{"compound": "cubic AlNiMoTa", "space_group": "F-43m, no. 216", "method": "r2SCAN", "unit cell volume (Z = 4) [Å³]": 235.0}
{"compound": "orthorhombic ZnCu2Ca2", "space_group": "Immm, no. 71", "method": "r2SCAN", "cell volume [Å³]": 206.8, "number of atoms in the cell": 10, "volume per atom [Å³]": 20.68}
{"compound": "MgCd2MnS4", "space_group": "Pm", "method": "PBEsol", "volume of the unit cell (Z = 1) [Å³]": 185.8}
{"compound": "monoclinic TlNaTeSe4", "space_group": "Cm, no. 8", "method": "r2SCAN", "volume of the unit cell [Å³]": 404.9, "number of atoms in the cell": 14, "volume per atom [Å³]": 28.92}